Calculated properties

Within r2SCAN+rVV10, ruarsite (RuAsS) [P2$_{1}$/c, no. 14] is found to have a total magnetic moment per formula unit of 0.00 μB.

Within optB86b-vdW, the tantalum niobium sulfide TaNbS [P4/nmm, no. 129] is found to have a net moment of 0.00 μB per formula unit.

Within DFT-PBEsol, Ru$_{2}$CoNi intermetallic [P-6m2, no. 187] (remark: another spin order may be lower) is found to have a net moment of 0.78 μB per formula unit.

Within r2SCAN+U, the lutetium manganese zirconium oxide Lu$_{2}$MnZrO$_{6}$ [P2$_{1}$/c, no. 14] is found to have a total spin moment per formula unit of 0.00 μB.

NH4MnPO4·H2O [Pmn21] was studied in r2SCAN+U+rVV10, where its magnetic moment equals 0.00 μB per formula unit.

Within DFT-HSE06, Fe$_{3}$CoPtNi$_{7}$ intermetallic [Pmmm, no. 47] (remark: another spin order may be lower) is found to have a total spin moment per formula unit of 18.03 μB.

GeSiBr [P6$_{3}$/mmc, no. 194] was studied in DFT-r2SCAN, where its net magnetic moment equals 0.00 μB/formula unit.

Within r2SCAN+rVV10, AgGaTeI2 [Cm] is found to have a magnetic moment of 0.00 μB/formula unit.

the beryllium titanium nitride BeTiN$_{2}$ [P3m1, no. 156] was studied in r2SCANh, where its net magnetic moment equals 0.00 μB per formula unit.

the magnesium indium sulfide Mg$_{3}$In$_{2}$S$_{6}$ [C2/m, no. 12] was studied in DFT-HSE06, where its magnetic moment per formula unit equals 0.00 μB.

pyrite-type CoSe$_{2}$ was studied in PBE0, where its total spin moment per formula unit equals 1.00 μB.

Sr$_{5}$Hg$_{2}$ intermetallic [C2/c, no. 15] was studied in DFT-r2SCAN, where its net moment equals 1.37 μB/formula unit.

Zr2As [I4/mmm] was studied in r2SCAN+rVV10, where its total magnetic moment per formula unit equals 0.00 μB.

Within DFT-PBE, the sodium zinc germanide Na$_{2}$ZnGe [Cmcm, no. 63] is found to have a net magnetic moment per formula unit of 0.00 μB.

Sr4Al2Ge2S3 [P-3m1] was studied in r2SCAN+rVV10, where its magnetic moment per formula unit equals 0.00 μB.

Within DFT-r2SCAN, Zr$_{2}$CN$_{4}$ [P6$_{3}$/mmc, no. 194] is found to have a magnetic moment per formula unit of 0.00 μB.